Computed values

Crystal; Symmetry; Method; Remark; Result
triclinic Sc2Al3InN6; P1; PBE; -; "volume of the conventional unit cell 151.9 Å³; number of atoms in the cell 12"
monoclinic TaNb3P4; C2; PBEsol; -; "cell volume V 248.2 Å³; number of formula units Z 2; volume per atom 15.51 Å³"
tetragonal Ba2Ca2P2Se; I4/mmm; r2SCAN+rVV10; -; "volume of the unit cell (14 atoms) 458.2 Å³; volume per atom 32.73 Å³"
tetragonal Nb3In; P4/mmm; MS-B86bl; -; "unit cell volume 74.77 Å³; number of formula units Z 1"
alpha-quartz GeO2; P3121; PET-OMat-S (machine-learned potential); -; "conventional cell volume 129.5 Å³; number of atoms in the cell 9; volume per atom 14.39 Å³"
rhombohedral Hg7S3SeTe3; R3m; HSE06; -; unit cell volume (hexagonal axes, 42 atoms) 1274 Å³
tetragonal PuIn; P4/mmm; PET-OMat-S (machine-learned potential); -; "conventional cell volume 50.89 Å³; number of formula units Z 1"
monoclinic Ba3Mg2CdO6; C2; r2SCAN; -; "unit cell volume 425.9 Å³; number of atoms in the cell 24"
MnCo4InGa2; Pmmm; SevenNet-l3i5 (machine-learned potential); doubtful: it relaxed to a cell whose proportions differ from the given one's by over 8%; "volume of the unit cell 103.7 Å³; number of atoms in the cell 8"
tetragonal ordered Mg0.6Zn0.4Se; I-4m2; MACE-MPA-0 (machine-learned potential); -; "volume of the conventional unit cell 514.7 Å³; number of atoms in the cell 20"
Cu; Fm-3m; r2SCAN; -; unit-cell volume (4 atoms) 45.71 Å³
tetragonal TbCo2Ge2; I4/mmm; r2SCAN; -; "unit-cell volume 158.2 Å³; number of formula units Z 2; volume per atom 15.82 Å³"
chalcopyrite BeSnP2; -; r2SCAN; -; "unit-cell volume 318.0 Å³; number of formula units Z 4"
Sc4InAlGa2N8; P2/m; PET-OMAD-S (machine-learned potential); -; "cell volume 171.0 Å³; number of formula units Z 1"
cubic ZrPdNiGe; F-43m; r2SCAN; -; volume of the unit cell (Z = 4) 245.1 Å³
monoclinic FrSbCl4; C2/m; r2SCAN+rVV10; -; cell volume V (24 atoms) 746.4 Å³
PdCrF6; P-1; r2SCAN+U; -; "unit cell volume 95.76 Å³; number of formula units Z 1"
orthorhombic BaHgS2; Pmc2_1; rev-vdW-DF2; -; conventional cell volume (Z = 4) 445.8 Å³
tetragonal AcNi2B2; I4/mmm; PBEsol; -; "unit cell volume 139.1 Å³; number of atoms in the cell 10"
monoclinic CuNi4Se5; P2_1/m; r2SCAN+rVV10; -; "unit cell volume 663.6 Å³; number of atoms in the cell 40; volume per atom 16.59 Å³"
orthorhombic K2PdAs2; Cmcm; r2SCAN+rVV10; -; unit-cell volume (20 atoms) 548.4 Å³
tetragonal Ba2TiMnSb4; I-4m2; PBE; doubtful; "unit cell volume 492.6 Å³; number of formula units Z 2"
cubic potassium hexachlororhenate; -; r2SCAN; not the ground state; unit cell volume (Z = 4) 955.0 Å³
hexagonal Ru7Al; P-6m2; r2SCAN; -; volume of the conventional unit cell (8 atoms) 108.3 Å³
trigonal In4Al2PSb5; P3m1; PET-OMat-S (machine-learned potential); -; "unit cell volume 391.6 Å³; number of atoms in the cell 12; volume per atom 32.63 Å³"
CsLiZnSe2; I-4m2; PBEsol+U; -; volume of the conventional unit cell (Z = 2) 248.5 Å³
monoclinic Nb2W2S5TeSe2; Pm; GFN1-xTB (tight binding); doubtful: it relaxed to a cell whose proportions differ from the given one's by over 8%; "volume of the conventional unit cell 207.3 Å³; number of formula units Z 1"
Pt2SnBi; P-6m2; r2SCAN+SOC; -; "conventional cell volume 86.34 Å³; number of atoms in the cell 4"
NiCuZn3Sb3; P3m1; r2SCAN; -; conventional cell volume (8 atoms) 151.6 Å³
cubic Cs2KScI6; Fm-3m; PET-OMat-S (machine-learned potential); -; volume of the unit cell (Z = 4) 1989 Å³
Al2SbAs; P4/mmm; HSE06; -; "cell volume V 83.30 Å³; number of formula units Z 1; volume per atom 20.82 Å³"
HgGa4As4S; R3m; r2SCAN+rVV10; -; "cell volume (hexagonal axes) 691.2 Å³; number of atoms in the cell 30"